DFT results

crystal	space group	method	result
scheelite-type SmAsO₄	-	r2SCAN	dimensionless Fröhlich coupling strength for electrons 2.03; electron polaron binding energy Ep 124 meV; polaronic electron mass 0.70 m_0; Fröhlich α (holes) 5.84; average energy of the polar longitudinal-optic modes 59 meV
4H-ZnSe	P63mc	r2SCAN	dimensionless Fröhlich coupling strength for electrons 0.380; electron polaron binding energy Ep 12 meV; polaronic electron mass 0.14 m_0; Fröhlich α (holes) 0.879; hole polaron binding energy 27 meV; hole effective mass including the polaron correction 1.0 m_0
Ga3AsSe3	Cm	r2SCAN+rVV10 and r2SCAN	dimensionless Fröhlich coupling strength for electrons 0.313; electron polaron binding energy Ep 7.8 meV; polaronic electron mass 0.13 m_0; Fröhlich α (holes) 0.856; hole polaron binding energy 22 meV; hole effective mass including the polaron correction 0.94 m_0
lead zirconium oxide (PbZrO₃)	R3̄, #148	r2SCAN+rVV10 and r2SCAN	dimensionless Fröhlich coupling strength for electrons 2.31; electron polaron binding energy Ep 159 meV; polaronic electron mass 1.7 m_0; Fröhlich α (holes) 2.17; hole polaron binding energy 148 meV; hole effective mass including the polaron correction 1.4 m_0
zircon-type ErVO₄	-	r2SCAN	dimensionless Fröhlich coupling strength for electrons 2.71; electron polaron binding energy Ep 173 meV; polaronic electron mass 2.1 m_0; Fröhlich α (holes) 5.60; average energy of the polar longitudinal-optic modes 62 meV
BaWTeO₅F₂	P2₁/c, #14	r2SCAN	dimensionless Fröhlich coupling strength for electrons 7.45; Fröhlich α (holes) 5.83; average energy of the polar longitudinal-optic modes 53 meV
sodium sulfide (Na₂S)	Pnma, #62	r2SCAN	dimensionless Fröhlich coupling strength for electrons 2.03; electron polaron binding energy Ep 66 meV; polaronic electron mass 0.42 m_0; Fröhlich α (holes) 4.77; hole polaron binding energy 163 meV; average energy of the polar longitudinal-optic modes 32 meV
YO(NO₃)	Pcca, #54	r2SCAN+rVV10 and r2SCAN	dimensionless Fröhlich coupling strength for electrons 10.9; average energy of the polar longitudinal-optic modes 57 meV